First-principles data

GaAlO3 [R3c] by HSE06 -> unit-cell volume (hexagonal axes, Z = 6) 271.1 Å³
PtCo3Ni [Cm] by PBEsol -> unit-cell volume (10 atoms) 116.4 Å³, volume per atom 11.64 Å³
ZnO2 [Pa-3] by HSE06 -> unit-cell volume (12 atoms) 117.4 Å³, volume per atom 9.783 Å³
Ca2Tl3Al [Cm] by BEEF-vdW -> unit-cell volume 351.5 Å³, number of atoms in the cell 12, volume per atom 29.29 Å³